Computed values

compound; symmetry; system; functional; remark; result; observed
Chevrel-phase Mo3S4; -; -; HSE; -; calculated band gap E_g 0.0 eV; band gap = 0 eV (Mo6PbS8 type, a metal, no gap)
CoB (cobalt monoboride); Pnma, orthorhombic; -; AM05; doubtful: the average over energy may be far from the value at the Fermi level itself, and can even change the other way; mean density of states in a window of roughly ±0.4 eV centred on E_F 0.383 states/eV per atom; -
Mg2O3Zn; Cmc21, orthorhombic; point defect Vac_O, site 4a at 0 0.33 0.89; DD-RSH-CAM; further charges may be stable; "E(+2/+1) - E_VBM 3.52 eV; E_CBM - E(+2/+1) 2.78 eV; E(+1/0) - E_VBM 3.93 eV; E_CBM - E(+1/0) 2.36 eV"; -
Ba2Sc2(B2O5)(BO3)2; C2/c; -; HSE; -; calculated band gap E_g 5.3 eV; -
ilmenite-type O3SbTl; R-3, rhombohedral; electron transport; r2SCAN with spin–orbit coupling; -; "maximum S²σ/τ at room temperature 12 ×10¹⁰ W/(m K² s); maximum S²σ/τ at 600 K 29 ×10¹⁰ W/(m K² s); maximum S²σ/τ at 900 K 51 ×10¹⁰ W/(m K² s)"; -
NaGa(NH2)4 (sodium tetraamidogallate); P21/c, monoclinic; -; r2SCAN+rVV10; -; "electron affinity (EA) of a single layer 1.27 eV; monolayer thickness t (top to bottom atomic plane) 6.94 Å; repeat distance per layer in the bulk 6.52 Å; shortest interlayer contact 2.09 Å"; -
AsGa3P2; P63mc, hexagonal; point defect Hg_Ga (next to 1 As and 3 P), 1 in 24; MN15; -; "calculated widest band gap in the vicinity of the Fermi level 1.773 eV; calculated HOMO-LUMO gap 0.000 eV"; -
Na2PdF4; P21/c; at 300 K; r²SCAN; -; "50% quantile of the κ_L-weighted phonon frequency distribution for a 100 nm grain size 54 cm-1; 90% quantile of the κ_L-weighted phonon frequency distribution for a 100 nm grain size 172 cm-1"; -
Se3SnTe2Y6; C2/m, monoclinic; -; r2SCAN+rVV10; -; "11 component of the elastic stiffness tensor in Voigt notation 123 GPa; 12 component of the elastic stiffness tensor in Voigt notation 37.2 GPa; 13 component of the elastic stiffness tensor in Voigt notation 55.7 GPa; 22 component of the elastic stiffness tensor in Voigt notation 123 GPa; 23 component of the elastic stiffness tensor in Voigt notation 55.7 GPa; 33 component of the elastic stiffness tensor in Voigt notation 112 GPa"; -
Li24MgZn7P4; P3m1; (0001) surface; r²SCAN; on the first side of (0001), next to Li, Mg and Zn; r2SCAN final-state (FS) energy of N2 split into neighbouring adsorbates -1.49 eV; -
Pd3Si4; C2/m, monoclinic; -1% biaxial strain in the (001) plane; r²SCAN; -; "lattice parameter a 11.83 Å; b-axis length 3.634 Å; c-axis length 5.114 Å; density ρ 6.548 g/cc; average nearest-neighbor distance ⟨d_NN⟩ 2.427 Å; distance from silicon to the closest atom in its first coordination shell 2.326 Å"; -
P2S6Sr2; P21/c, monoclinic; point defect H_i; DD-RSH-CAM; -; "E(+1/-1) - E_VBM 2.82 eV; E_CBM - E(+1/-1) 2.27 eV"; -
Mn4Fe2Ga3; P-3m1; -; r²SCAN; -; "bandwidth of hyperbolic dispersion 0.00 eV; average interband ε₂ between 800 and 2500 nm 20"; -
I6MgMn2; C2/m, monoclinic; -; r2SCAN+U+rVV10; -; "zz component of the Mg electric-field-gradient tensor in its principal axis system 0.01 ×10²¹ V/m²; Mg quadrupolar asymmetry parameter η_Q 0.06; unsigned quadrupole coupling constant (QCC) of Mg 0.047 MHz; highest pure quadrupole resonance frequency of magnesium 0.014 MHz; zz component of the Mn electric-field-gradient tensor in its principal axis system -0.035 ×10²¹ V/m²; Mn quadrupolar asymmetry parameter η_Q 0.29"; -
PbPd9; Cmmm, orthorhombic; double counting: fixed, bands: pbesol, kelvin: 600; PBEsol+DMFT at 600 K with a fixed double counting; -; proportion of states on the magnetic ions at the poorer edge of the DMFT band gap, defined as 0 if the gap is absent or set by a broad band 0.00 %; -
Mn2RhZn; F-43m, cubic; -; r²SCAN; -; largest local spin moment inside an integration sphere 3.79 Bohr magnetons; -
LiO6OsPr2; P21/c, monoclinic; -; r²SCAN; -; "44 component of the elastic stiffness tensor in Voigt notation 84.1 GPa; 55 component of the elastic stiffness tensor in Voigt notation 69.1 GPa; 66 component of the elastic stiffness tensor in Voigt notation 60.2 GPa; 15 component of the elastic stiffness tensor in Voigt notation 5.3 GPa; 25 component of the elastic stiffness tensor in Voigt notation -4.4 GPa; 35 component of the elastic stiffness tensor in Voigt notation -2.4 GPa"; -
Au3Zn8; C2/m, monoclinic; -; r²SCAN; -; maximum ρλ over the transport axes 17.0 ×10⁻¹⁶ Ω m²; -
HgPbSe2; R3m, rhombohedral; -; rVV10; -; wavenumber of the lowest-lying optical phonon at the Brillouin zone centre (negative if imaginary) 12.71 cm-1; -
Ba3I2O5W; Cmcm, orthorhombic; -; r²SCAN; -; "per-atom electron population of the occupied Ba(5p) states 5.9; barium 5p band centre (filled states only, valence band top at zero) -10.96 eV; per-atom electron population of the occupied W(5d) states 3.2; tungsten 5d band centre (filled states only, valence band top at zero) -3.92 eV; per-atom electron population of the occupied O(2p) states 5.1; oxygen 2p band centre (filled states only, valence band top at zero) -2.16 eV"; -
In3S6Sc; I41/amd, tetragonal; temperature: 300; Boltzmann equation in r2SCAN+rVV10; -; "BTE-calculated mean phonon thermal conductivity κ_ph at room temperature using the r²SCAN functional 2.50 W/(m K); 300 K lattice thermal conductivity (LTC) in the lowest-κ direction from r2SCAN Boltzmann transport calculations 2.49 W/(m K); ratio of maximum to minimum directional lattice thermal conductivity at room temperature from the Boltzmann transport equation with the r2SCAN functional 1.01; mean relative phonon linewidth at room temperature (BTE, r2SCAN) 2.44 %; relative coherence contribution to the lattice thermal conductivity at room temperature (BTE, r2SCAN) 12.16 %"; -
CaIn2Te4Y; P2/m, monoclinic; -; r2SCAN+rVV10; -; "zz component of the Ca electric-field-gradient tensor in its principal axis system -0.41 ×10²¹ V/m²; Ca quadrupolar asymmetry parameter η_Q 0.60; unsigned quadrupole coupling constant (QCC) of Ca 0.404 MHz; highest pure quadrupole resonance frequency of calcium 0.083 MHz; zz component of the Y electric-field-gradient tensor in its principal axis system -1.03 ×10²¹ V/m²; Y quadrupolar asymmetry parameter η_Q 0.44"; -
Cu9La3Zn2; Immm, orthorhombic; -; r²SCAN; -; maximum ρλ over the transport axes 21.5 ×10⁻¹⁶ Ω m²; -
Cr3Si (trichromium silicide); Fm-3m, cubic; -; DFT-LDA; -; wavenumber of the lowest-lying optical phonon at the Brillouin zone centre (negative if imaginary) 188.2 cm-1; -